{"compound": "NiRuCo", "space_group": "P3m1", "method": "vdW-DF-cx", "total spin moment [μB per formula unit]": 0.00}